Computed values

Q: What does r2SCAN give for the Ba-Ag-Ga compound Ba₄Ag₂Ga (R3̄m, rhombohedral)?
A: The resistivity × MFP, worst axis is 34.2 ×10⁻¹⁶ Ω m² and the transport spin polarization Pt is -20 %.

Task: estimate the HSE06+BSE result for scheelite-type ZrGeO₄.
Answer: binding energy of the lowest Q = 0 exciton 0.502 eV, EX (lowest bright state) 5.466 eV and RI at 589 nm (incl. excitons) 2.186

Q: What does r2SCAN give for the Pd-Cu-Ag-Au compound PdCu₂AgAu (C2/m, monoclinic)?
A: The absorption cross section per unit volume of a small sphere in water from 400 to 700 nm is 24 μm²/μm³ and the absorption cross section per unit volume of a small sphere in water from 700 to 1350 nm is 4.7 μm²/μm³.

Task: estimate the MGGAC result for the V-Ir compound VIr₃ (Pm3̄m, cubic) (ε_[001] = +3%, uniaxial).
Answer: near-Fermi-level density of states (DOS, window half-width ≈ 0.2 eV) 0.470 states/eV per atom and mean Fermi speed 5.219 10⁵ m/s

Q: What does r2SCAN+rVV10 give for C₂₂H₂₀F₄I₂N₄O₂ (P1̄, triclinic)?
A: The atomic volume is 10.3 Å^3/atom.

Q: What does r2SCAN+rVV10 give for CsK2Cd2Cl7 (I4/mmm)?
A: The modulus of the potassium nuclear quadrupole coupling e²Qq/h is 1.58 MHz, the highest zero-field quadrupole resonance frequency of the K nuclei is 0.789 MHz, the electric field gradient (EFG) Vzz at cadmium nuclei is -2.73 ×10²¹ V/m² and the quadrupole asymmetry parameter for cadmium is 0.00.

Task: estimate the r2SCAN+rVV10 result for Sb₂SeBr (R3̄m, rhombohedral).
Answer: occupied Br 4p band centre relative to the VBM -3.71 eV

Q: What does HSE06 give for substitutional Sb on the Si site at the IrSi(001)/Si(111) interface (1.3×10¹⁴ cm⁻²) (remark: the contact is strongly strained; the reference site may not be converged; an idealized interface; the same calculation in r2SCAN failed its lab check)?
A: The solute segregation energy ΔE_seg referenced to a bulk-like site in Si is -1.00 eV, the interfacial segregation energy relative to bulk IrSi is -0.40 eV and the energy to move the dopant from the silicon interior to the IrSi interior is -0.61 eV.

Q: What does r2SCAN give for AlSbO₄ (Cmmm, orthorhombic)?
A: The electron Fröhlich coupling constant is 1.25, the binding energy of the electron polaron is 112 meV, the polaronic electron mass is 0.40 m_e, the Fröhlich electron-phonon coupling parameter for holes is 2.57, the h⁺ polaron binding energy is 235 meV and the h⁺ polaron eff. mass is 2.3 m_e.

Task: estimate the r2SCAN + SOC result for electrons in the conduction band of Ba₅Zn₂(BO₃)₄F₂ (C2/c, monoclinic).
Answer: Seebeck coefficient S at T = 600 K and doping concentration 1e+18 cm⁻³ -517 uV/K, Seebeck coefficient S at T = 600 K and doping concentration 1e+19 cm⁻³ -321 uV/K and Seebeck coefficient S at T = 600 K and doping concentration 1e+20 cm⁻³ -141 uV/K

Task: estimate the r2SCAN with HSE06 band edges result for a neodymium atom occupying a germanium lattice site in Ge$_3$N$_4$ (P31c) (Wyck. 6c, x/a = 0.08, y/b = 0.51, z/c = 0).
Answer: E_ZPL (electron capture, initial charge 0) 2.75 eV, relaxation energy for electron capture in charge state 0 0.72 eV, mean phonon energy Eph for capture of an electron by the 0 charge state 57 meV, lower-bound estimate of the Huang–Rhys parameter S for electron trapping in charge state 0 12.7, configuration-coordinate crossing-point barrier for electron capture by the 0 charge state 1.42 eV and photoluminescence peak energy for radiative recombination of a conduction-band electron with the defect in charge state 0 2.03 eV

Task: estimate the r2SCAN+rVV10 result for Ba₃Ag₂Zn₂P₄ (barium silver zinc phosphide) (P3̄m1, trigonal) (temp. 300 K).
Answer: grain-interior phonon thermal conductivity parallel to a at 100 nm grain size 2.0 W m-1 K-1, lattice thermal conductivity along the b axis within a single 100 nm grain 2.0 W m-1 K-1 and intragrain lattice thermal conductivity along c for a grain size of 100 nm 1.3 W m-1 K-1

Task: estimate the r2SCAN+U result for a (010) slab of Ni₃Mo₂O₈(SeO₃) (P1̄, triclinic) (terminated by Ni₃O₈ over 2 Mo, from the bulk band edges).
Answer: surface electron affinity (EA) 3.86 eV

Task: estimate the r2SCAN result for the Mn-Pd-Pt compound MnPd₃Pt₃ (R3̄, rhombohedral).
Answer: density of states at the Fermi level 1.16 per eV per atom

Task: estimate the r2SCAN result for Sc₃Se (scandium selenide) (Cmcm, orthorhombic).
Answer: mean Bader atomic volume of scandium 19.1 Å^3 and mean Bader atomic volume of selenium 27.9 Å^3

Task: estimate the r2SCAN+rVV10 result for Rb₄Ac₃NpTe₈ (rubidium actinium neptunium telluride) (R3̄m, rhombohedral).
Answer: E_hull 7 meV atom⁻¹, E_coh per atom 4.16 eV atom⁻¹, theoretical density 5.64 g/cm^3 and SOC-corrected formation energy -1.653 eV atom⁻¹